Q: What does PBEsol, quasi-harmonic to first order, at constant pressure, with the electrons' part, if any give for ordered Cs₀.₅Li₀.₅Cl (No. 129)?
A: The isobaric heat capacity Cp at 300 K (PBEsol) is 51.2 J/(mol K).

Q: What does PBEsol, quasi-harmonic to first order, at constant pressure, with the electrons' part, if any give for CaCu₄P₂ (No. 136)?
A: The isobaric heat capacity Cp at 300 K (PBEsol) is 166.6 J/(mol K).

Q: What does PBEsol, quasi-harmonic to first order, at constant pressure give for ZnPdPt2O6 (Cmmm)?
A: The isobaric heat capacity Cp at 300 K (PBEsol) is 185 J/(mol K).

Task: estimate the PBEsol, quasi-harmonic to first order, at constant pressure, with the electrons' part, if any result for YIn2 (Imma).
Answer: isobaric heat capacity Cp at 300 K (PBEsol) 75.9 J/(mol K)

Task: estimate the PBEsol, quasi-harmonic to first order, at constant pressure result for ZnIn₄Sb₅ (No. 82).
Answer: isobaric heat capacity Cp at 300 K (PBEsol) 245 J/(mol K)

Task: estimate the PBEsol, quasi-harmonic to first order, at constant pressure result for LiHf2TiN4 (I-4m2).
Answer: isobaric heat capacity Cp at 300 K (PBEsol) 156.8 J/(mol K)

Q: What does PBEsol, quasi-harmonic to first order, at constant pressure give for Na₂H(BH₄) (No. 26)?
A: The isobaric heat capacity Cp at 300 K (PBEsol) is 118.4 J/(mol K).

Task: estimate the PBEsol, quasi-harmonic to first order, at constant pressure result for Rb₂Lu₃AuO₆ (No. 166).
Answer: isobaric heat capacity Cp at 300 K (PBEsol) 262 J/(mol K)

Task: estimate the PBEsol, quasi-harmonic to first order, at constant pressure, with the electrons' part, if any result for ZrRuSi₃ (No. 107).
Answer: isobaric heat capacity Cp at 300 K (PBEsol) 113.0 J/(mol K)

Task: estimate the PBEsol, quasi-harmonic to first order, at constant pressure result for Yb3Mg (Pm-3m).
Answer: isobaric heat capacity Cp at 300 K (PBEsol) 104.8 J/(mol K)

Q: What does PBEsol, quasi-harmonic to first order, at constant pressure, with the electrons' part, if any give for Th₂Pd₃Ge₄ (No. 38)?
A: The isobaric heat capacity Cp at 300 K (PBEsol) is 223.2 J/(mol K).

Q: What does PBEsol, quasi-harmonic to first order, at constant pressure, with the electrons' part, if any give for anti-Th3P4-type La₄Sb₃?
A: The isobaric heat capacity Cp at 300 K (PBEsol) is 178.5 J/(mol K).

Q: What does PBEsol, quasi-harmonic to first order, at constant pressure, with the electrons' part, if any give for ZnP₂ (No. 33)?
A: The isobaric heat capacity Cp at 300 K (PBEsol) is 64.5 J/(mol K).
Measurements on ZnP2 (phase not stated) find a heat capacity of 73.2 J/(mol K) (298 K).

Q: What does PBEsol, quasi-harmonic to first order, at constant pressure, with the electrons' part, if any give for LaB2C4 (C2/c)?
A: The isobaric heat capacity Cp at 300 K (PBEsol) is 86.1 J/(mol K).

Task: estimate the PBEsol, quasi-harmonic to first order, at constant pressure result for ordered CuBSe₀.₅S₁.₅ (No. 5).
Answer: isobaric heat capacity Cp at 300 K (PBEsol) 80.4 J/(mol K)

Task: estimate the PBEsol, quasi-harmonic to first order, at constant pressure, with the electrons' part, if any result for Li₃PrBi₂ (No. 164).
Answer: isobaric heat capacity Cp at 300 K (PBEsol) 142.2 J/(mol K)

Task: estimate the PBEsol, quasi-harmonic to first order, at constant pressure result for TaCoSb (F-43m).
Answer: isobaric heat capacity Cp at 300 K (PBEsol) 75.0 J/(mol K)

Task: estimate the PBEsol, quasi-harmonic to first order, at constant pressure, with the electrons' part, if any result for Y₂ZnGe₂ (No. 127).
Answer: isobaric heat capacity Cp at 300 K (PBEsol) 123.5 J/(mol K)

Q: What does PBEsol, quasi-harmonic to first order, at constant pressure give for CsTlO₂ (No. 166)?
A: The isobaric heat capacity Cp at 300 K (PBEsol) is 94.0 J/(mol K).

Task: estimate the PBEsol, quasi-harmonic to first order, at constant pressure, with the electrons' part, if any result for OsBeGe (I4mm).
Answer: isobaric heat capacity Cp at 300 K (PBEsol) 64.8 J/(mol K)

Q: What does PBEsol, quasi-harmonic to first order, at constant pressure give for half-Heusler TaRuSb?
A: The isobaric heat capacity Cp at 300 K (PBEsol) is 71.1 J/(mol K).

Q: What does PBEsol, quasi-harmonic to first order, at constant pressure, with the electrons' part, if any give for Tb2ZnSb4 (P-4m2)?
A: The isobaric heat capacity Cp at 300 K (PBEsol) is 174.3 J/(mol K).

Q: What does PBEsol, quasi-harmonic to first order, at constant pressure, with the electrons' part, if any give for MoP (P-6m2)?
A: The isobaric heat capacity Cp at 300 K (PBEsol) is 42.8 J/(mol K).

Q: What does PBEsol, quasi-harmonic to first order, at constant pressure, with the electrons' part, if any give for Er₂CBi (No. 194)?
A: The isobaric heat capacity Cp at 300 K (PBEsol) is 93.6 J/(mol K).

Task: estimate the PBEsol, quasi-harmonic to first order, at constant pressure, with the electrons' part, if any result for Ni₃Si₇P₁₀ (No. 5).
Answer: isobaric heat capacity Cp at 300 K (PBEsol) 412 J/(mol K)

Task: estimate the PBEsol, quasi-harmonic to first order, at constant pressure, with the electrons' part, if any result for DyCu₄In (No. 216).
Answer: isobaric heat capacity Cp at 300 K (PBEsol) 147.6 J/(mol K)

Q: What does PBEsol, quasi-harmonic to first order, at constant pressure, with the electrons' part, if any give for Zr₅Pb₃P (No. 193)?
A: The isobaric heat capacity Cp at 300 K (PBEsol) is 219.6 J/(mol K).

Q: What does PBEsol, quasi-harmonic to first order, at constant pressure, with the electrons' part, if any give for PaPtSn (No. 216)?
A: The isobaric heat capacity Cp at 300 K (PBEsol) is 76.8 J/(mol K).

Task: estimate the PBEsol, quasi-harmonic to first order, at constant pressure result for YB2C (Pmma).
Answer: isobaric heat capacity Cp at 300 K (PBEsol) 66.4 J/(mol K)

Task: estimate the PBEsol, quasi-harmonic to first order, at constant pressure result for Na₂ZrGe₂O₇ (No. 2).
Answer: isobaric heat capacity Cp at 300 K (PBEsol) 235 J/(mol K)

Task: estimate the PBEsol, quasi-harmonic to first order, at constant pressure, with the electrons' part, if any result for Zr₅CuSb₃ (No. 193).
Answer: isobaric heat capacity Cp at 300 K (PBEsol) 220.5 J/(mol K)

Q: What does PBEsol, quasi-harmonic to first order, at constant pressure give for MgAlSiN₃ (No. 4)?
A: The isobaric heat capacity Cp at 300 K (PBEsol) is 93.6 J/(mol K).